Simulation summary

orthorhombic ordered Ba₀.₅Sr₀.₅Ga [Amm2] | r²SCAN | E_hull 45 meV atom⁻¹ | energy of cohesion 2.83 eV per atom | density of states at the Fermi level 0.94 per eV per atom | γ_bare 4.44 mJ/(mol K²) | ρ_calc 4.49 g/cm³